DFT results

CaPtAs (space group I41md), neutral As vacancy, site 4a at 0 0 0.81, As-rich; r²SCAN; defect formation enthalpy ΔHf 2.25 eV
La2Mg4PdCu (space group Amm2, no. 38); r²SCAN; per-atom electron population of the occupied La(5d) states 2.8; lanthanum 5d band centre (filled states only, Fermi level at zero) -1.72 eV; per-atom electron population of the occupied La(4f) states 0.2; lanthanum 4f band centre (filled states only, Fermi level at zero) -1.41 eV; per-atom electron population of the occupied Pd(4d) states 9.5; palladium 4d band centre (filled states only, Fermi level at zero) -3.40 eV
VMoPt2 (space group Cmmm); r²SCAN + spin-orbit coupling; magnetic anisotropy energy density 0.99 MJ/m³; MCA energy 0.36 meV per magnetic atom
Sr6CdHf(BO3)6 (space group R-3); r²SCAN; electron–LO-phonon coupling constant αe 3.23; polaron binding energy for electrons 177 meV; electron polaron effective mass 1.3 m_e; dimensionless Fröhlich hole–phonon coupling constant 8.63; average LO phonon energy 52 meV